{"formula": "Sr3BrCl5", "sg": "Amm2", "xc": "PET-OMat-S (machine-learned potential)", "lowest optical phonon at the zone centre (negative if imaginary) [cm⁻¹]": 45.35}